Calculated properties

Q: What does MACE-MPA-0 (machine-learned potential) give for NbTaSc2Ge2 (space group P-4m2)?
A: The unit cell volume is 114.2 Å³ and the number of atoms in the cell is 6.

Task: estimate the r²SCAN result for Pa2AlMnO8 (space group C2/m).
Answer: unit cell volume 303.6 Å³ and number of atoms in the cell 24

Q: What does r²SCAN give for hexagonal W2N3?
A: The unit cell volume is 115.3 Å³, the number of formula units Z is 2 and the volume per atom is 11.53 Å³.

Task: estimate the GGA-PBEsol result for Al3In2N4P (space group I-4m2).
Answer: unit cell volume (20 atoms) 273.5 Å³

Task: estimate the r²SCAN result for TbOF (space group Cmme) (remark: doubtful: the cell isn't fully relaxed).
Answer: unit cell volume (12 atoms) 143.6 Å³ and volume per atom 11.97 Å³

Task: estimate the revTPSS result for InGaAlSb3 (space group P3m1).
Answer: unit cell volume 186.4 Å³ and number of formula units Z 1

Task: estimate the HSE result for K2InBiI6 (space group R3).
Answer: unit cell volume (hexagonal axes) 1447 Å³ and number of formula units Z 3

Q: What does r2SCAN+rVV10 give for Cu2O (space group Cmcm)?
A: The unit cell volume (12 atoms) is 153.3 Å³.

Q: What does r²SCAN give for NiCoV6 (space group Pm-3)?
A: The unit cell volume (8 atoms) is 98.88 Å³ and the volume per atom is 12.36 Å³.

Q: What does r²SCAN give for Zn4CoTi5 (space group P4/mmm)?
A: The unit cell volume is 147.1 Å³ and the number of atoms in the cell is 10.

Q: What does HSE give for Ag23HgAs7O32S (space group C2)?
A: The unit cell volume is 1930 Å³, the number of formula units Z is 2 and the volume per atom is 15.08 Å³.

Task: estimate the PET-MAD-S 1.6 (machine-learned potential) result for Co2Ti4ScY (space group Pm).
Answer: unit cell volume 142.7 Å³ and number of atoms in the cell 8

Task: estimate the r²SCAN result for AlAgMg (space group Amm2).
Answer: unit cell volume (Z = 8) 436.3 Å³ and volume per atom 18.18 Å³

Task: estimate the PET-OMat-S (machine-learned potential) result for CdSnCs2I6 (space group P4/m).
Answer: unit cell volume 462.5 Å³ and number of atoms in the cell 10

Q: What does AM05 give for Zn2AgCu2Ca (space group P-3m1)?
A: The unit cell volume is 101.4 Å³ and the number of formula units Z is 1.

Task: estimate the HSEsol result for HgPb11Cs12Br24Cl12 (space group C2/m).
Answer: unit cell volume 4303 Å³ and number of formula units Z 2